Calculated properties

## magnesium cobalt pyrophosphate (P$\bar{1}$)
r2SCAN+U results
electron effective mass m$_n$* (density of states): 25 m0
300 K effective density of conduction-band states N$_C$: 3.2e+21 cm⁻³
energy offset of the next same-spin conduction band: 0.01 eV
valence-band hole effective mass: 16 m0
hole DOS mass m$_{dh}$: 16 m0
effective valence band density of states (300 K): 1.7e+21 cm⁻³

## Y$_2$BaGe$_3$O$_{10}$ (P2$_1$/m)
DFT-r2SCAN results
electron effective mass m$_n$* (density of states): 0.47 m0
300 K effective density of conduction-band states N$_C$: 8.1e+18 cm⁻³
splitting between the lowest and second-lowest conduction bands: 0.86 eV
valence-band hole effective mass: 9.9 m0
hole DOS mass m$_{dh}$: 9.1 m0
effective valence band density of states (300 K): 6.9e+20 cm⁻³

## YGeF$_7$ (P2$_1$/c)
DFT-r2SCAN results
electron effective mass m$_n$* (density of states): 0.84 m0
300 K effective density of conduction-band states N$_C$: 1.9e+19 cm⁻³
splitting between the lowest and second-lowest conduction bands: 0.54 eV
valence-band hole effective mass: 25 m0
hole DOS mass m$_{dh}$: 18 m0
effective valence band density of states (300 K): 1.9e+21 cm⁻³

## C$_7$H$_3$N$_3$O$_4$ (Pbcn)
r2SCAN+rVV10 results
electron effective mass m$_n$* (density of states): 6.5 m0
300 K effective density of conduction-band states N$_C$: 4.1e+20 cm⁻³
splitting between the lowest and second-lowest conduction bands: 0.00 eV
valence-band hole effective mass: 1.1 m0
hole DOS mass m$_{dh}$: 2.9 m0
effective valence band density of states (300 K): 1.2e+20 cm⁻³

## SrS$_4$O$_{13}$ (C2/c)
DFT-r2SCAN results
electron effective mass m$_n$* (density of states): 0.80 m0
300 K effective density of conduction-band states N$_C$: 1.8e+19 cm⁻³
splitting between the lowest and second-lowest conduction bands: 0.36 eV
valence-band hole effective mass: 17 m0
hole DOS mass m$_{dh}$: 15 m0
effective valence band density of states (300 K): 1.4e+21 cm⁻³

## CH$_5$PO$_3$N$_2$ (P$\bar{1}$)
r2SCAN+rVV10 results
electron effective mass m$_n$* (density of states): 2.9 m0
300 K effective density of conduction-band states N$_C$: 1.2e+20 cm⁻³
splitting between the lowest and second-lowest conduction bands: 0.21 eV
valence-band hole effective mass: 3.4 m0
hole DOS mass m$_{dh}$: 6.2 m0
effective valence band density of states (300 K): 3.9e+20 cm⁻³

## C$_{16}$H$_{24}$CdN$_8$O$_8$ (P$\bar{1}$)
r2SCAN+rVV10 results
electron effective mass m$_n$* (density of states): 5.0 m0
300 K effective density of conduction-band states N$_C$: 2.8e+20 cm⁻³
splitting between the lowest and second-lowest conduction bands: 0.08 eV
valence-band hole effective mass: 5.5 m0
hole DOS mass m$_{dh}$: 6.2 m0
effective valence band density of states (300 K): 3.9e+20 cm⁻³

## KGeVTe$_3$ (P2$_1$/m)
r2SCAN+rVV10 results
electron effective mass m$_n$* (density of states): 6.0 m0
300 K effective density of conduction-band states N$_C$: 3.7e+20 cm⁻³
energy offset of the next same-spin conduction band: 0.00 eV
exchange splitting between the conduction band minima of the two spin channels: 0.85 eV
valence-band hole effective mass: 0.82 m0
hole DOS mass m$_{dh}$: 1.4 m0

## Ca$_4$N$_2$ClF (R$\bar{3}$m)
DFT-r2SCAN results
electron effective mass m$_n$* (density of states): 0.72 m0
300 K effective density of conduction-band states N$_C$: 1.5e+19 cm⁻³
splitting between the lowest and second-lowest conduction bands: 0.75 eV
valence-band hole effective mass: 6.0 m0
hole DOS mass m$_{dh}$: 30 m0
effective valence band density of states (300 K): 4.1e+21 cm⁻³

## PbBa$_2$O$_3$ (P$\bar{1}$)
DFT-r2SCAN results
electron effective mass m$_n$* (density of states): 1.7 m0
300 K effective density of conduction-band states N$_C$: 5.8e+19 cm⁻³
splitting between the lowest and second-lowest conduction bands: 0.37 eV
valence-band hole effective mass: 2.6 m0
hole DOS mass m$_{dh}$: 4.7 m0
effective valence band density of states (300 K): 2.5e+20 cm⁻³

## PuY$_2$Na$_3$Se$_6$ (C2/m)
r2SCAN+rVV10 results
electron effective mass m$_n$* (density of states): 14 m0
300 K effective density of conduction-band states N$_C$: 1.3e+21 cm⁻³
energy offset of the next same-spin conduction band: 0.03 eV
hole DOS mass m$_{dh}$: 20 m0
effective valence band density of states (300 K): 2.2e+21 cm⁻³
separation of the two highest valence bands in the VBM spin channel: 0.11 eV

## Mn(SCN)$_2$·4H$_2$O (P2$_1$/c)
r2SCAN+rVV10 results
electron effective mass m$_n$* (density of states): 13 m0
300 K effective density of conduction-band states N$_C$: 1.2e+21 cm⁻³
energy offset of the next same-spin conduction band: 0.00 eV
valence-band hole effective mass: 49 m0
hole DOS mass m$_{dh}$: 15 m0
effective valence band density of states (300 K): 1.5e+21 cm⁻³

## Ag5I4Cl (R3m)
r2SCAN+rVV10 results
electron effective mass m$_n$* (density of states): 0.24 m0
300 K effective density of conduction-band states N$_C$: 3e+18 cm⁻³
splitting between the lowest and second-lowest conduction bands: 1.00 eV
valence-band hole effective mass: 1.2 m0
hole DOS mass m$_{dh}$: 2.2 m0
effective valence band density of states (300 K): 8e+19 cm⁻³

## C32H28N2S4 (P-1)
r2SCAN+rVV10 results
electron effective mass m$_n$* (density of states): 9.9 m0
300 K effective density of conduction-band states N$_C$: 7.8e+20 cm⁻³
splitting between the lowest and second-lowest conduction bands: 0.27 eV
valence-band hole effective mass: 14 m0
hole DOS mass m$_{dh}$: 12 m0
effective valence band density of states (300 K): 1e+21 cm⁻³

## NpAc$_2$LaO$_8$ (P2/m)
DFT-r2SCAN results
electron effective mass m$_n$* (density of states): 11 m0
300 K effective density of conduction-band states N$_C$: 9.2e+20 cm⁻³
splitting between the lowest and second-lowest conduction bands: 0.51 eV
valence-band hole effective mass: 2.0 m0
hole DOS mass m$_{dh}$: 4.8 m0
effective valence band density of states (300 K): 2.6e+20 cm⁻³

## MoCs$_3$Se$_3$ (C2/m)
r2SCAN+rVV10 results
electron effective mass m$_n$* (density of states): 4.3 m0
300 K effective density of conduction-band states N$_C$: 2.2e+20 cm⁻³
splitting between the lowest and second-lowest conduction bands: 0.00 eV
valence-band hole effective mass: 2.9 m0
hole DOS mass m$_{dh}$: 4.4 m0
effective valence band density of states (300 K): 2.3e+20 cm⁻³